Simulation summary

* Mn2TiO4 (P4322): r²SCAN+U and HSE06 largest longitudinal e 0.00 C/m², largest longitudinal d 0.0 pC/N, largest shear d 0.2 pC/N, size of hydrostatic d 0.0 pC/N, largest longitudinal g 0.0 mV m/N, largest thickness coupling k2 0.0 %
* Sn₃(PO₄)F₃ (R3): r2SCAN largest longitudinal e 1.19 C/m², largest longitudinal d 40.9 pC/N, largest shear d 79.9 pC/N, size of hydrostatic d 22.0 pC/N, largest longitudinal g 220 mV m/N, largest thickness coupling k2 21.2 %